Computed values

r2SCAN gives ZnGaAlAs2S (space group P3m1, No. 156) a net spin moment of 0.00 μB/atom.